{"compound": "SnSi9", "space_group": "R3m", "method": "GFN1-xTB (tight binding)", "unit cell volume (hexagonal axes) [Å³]": 684.8, "number of formula units Z": 3}
{"compound": "Ga1 Mg2 Pd1", "space_group": "Fm-3m", "method": "DFT-PBEsol", "unit cell volume (16 atoms) [Å³]": 266.9}